DFT results

BaRuN3 in C2/m; PET-OMAD-S (machine-learned potential); G_Hill: 18.14 GPa; E_VRH: 49.24 GPa; energy per atom referenced to the Pmc21 structure: 15.64 meV per atom; Hill-averaged Poisson ratio: 0.357; longitudinal acoustic velocity (polycrystalline average): 4.081 km/s; aggregate shear-wave velocity V_S: 1.925 km/s
Y2Ag5Si2 in P4/mmm, on the lattice of Y2Pd5Si2; SevenNet-l3i5 (machine-learned potential); G_Hill: 40.15 GPa; E_VRH: 109.2 GPa; elastic stiffness constant C11: 169.0 GPa; elastic stiffness constant C12: 107.3 GPa; elastic stiffness constant C13: 111.2 GPa; elastic stiffness constant C33: 176.2 GPa
Ni8As2P in C2/m, monoclinic; MACE-MPA-0 (machine-learned potential); G_Hill: 42.85 GPa; E_VRH: 119.1 GPa; Hill-averaged Poisson ratio: 0.390; longitudinal acoustic velocity (polycrystalline average): 5.318 km/s; aggregate shear-wave velocity V_S: 2.261 km/s; Debye temperature from elastic constants: 335.1 K
Hg3Mg3Se2Te4 in P3m1, trigonal; MACE-MPA-0 (machine-learned potential); G_Hill: 12.92 GPa; E_VRH: 34.48 GPa; elastic stiffness constant C11: 54.28 GPa; elastic stiffness constant C12: 28.89 GPa; elastic stiffness constant C13: 22.80 GPa; elastic stiffness constant C33: 54.33 GPa
Hg3Sb2BrCl in P1, triclinic; rVV10; G_Hill: 8.28 GPa; E_VRH: 21.83 GPa; maximum zone-centre vibrational frequency of the computational cell: 230.7 cm^-1; Hill-averaged Poisson ratio: 0.319
AlZr2Sc in P4/mmm, tetragonal; PET-OMAD-S (machine-learned potential); G_Hill: 35.76 GPa; E_VRH: 93.59 GPa; elastic stiffness constant C11: 121.2 GPa; elastic stiffness constant C12: 50.51 GPa; elastic stiffness constant C13: 71.57 GPa; elastic stiffness constant C33: 104.7 GPa
TlAgSiSe4 in I-4, tetragonal; PET-MAD-S 1.6 (machine-learned potential); G_Hill: 16.30 GPa; E_VRH: 41.77 GPa; elastic stiffness constant C11: 44.51 GPa; elastic stiffness constant C12: 25.55 GPa; elastic stiffness constant C13: 25.12 GPa; elastic stiffness constant C33: 45.46 GPa
Ti4Pd2Si3Ge in Amm2; PET-OMAD-S (machine-learned potential); G_Hill: 86.08 GPa; E_VRH: 216.6 GPa; maximum zone-centre vibrational frequency of the computational cell: 455.4 cm^-1; ΔH_mix relative to Ti2PdSi2 (P4/mbm) and Ti2PdGe2 (P4/mbm): 1.760 meV per atom; Hill-averaged Poisson ratio: 0.258; longitudinal acoustic velocity (polycrystalline average): 6.458 km/s
ordered Ga0.25Al0.75Sb in I-42m, tetragonal; GGA-PBEsol; G_Hill: 29.30 GPa; E_VRH: 74.29 GPa; elastic stiffness constant C11: 80.47 GPa; elastic stiffness constant C12: 39.73 GPa; elastic stiffness constant C13: 39.68 GPa
SnSi6C in P-42m; MACE-MPA-0 (machine-learned potential); G_Hill: 26.12 GPa; E_VRH: 70.10 GPa; elastic stiffness constant C11: 106.9 GPa; elastic stiffness constant C12: 71.18 GPa; elastic stiffness constant C13: 58.86 GPa; elastic stiffness constant C33: 84.70 GPa
AlB2SbAs2 in Cm; PET-OMAD-S (machine-learned potential) (remark: doubtful: it relaxed to a cell whose proportions differ from the given one's by over 8%); G_Hill: 56.47 GPa; E_VRH: 141.2 GPa; Hill-averaged Poisson ratio: 0.250; longitudinal acoustic velocity (polycrystalline average): 5.810 km/s; aggregate shear-wave velocity V_S: 3.353 km/s; Debye temperature from elastic constants: 425.7 K
CaV2O6 in C2/m; GGA-PBEsol; G_Hill: 26.82 GPa; E_VRH: 61.07 GPa; Hill-averaged Poisson ratio: 0.138; longitudinal acoustic velocity (polycrystalline average): 4.599 km/s; aggregate shear-wave velocity V_S: 2.980 km/s; Debye temperature from elastic constants: 398.8 K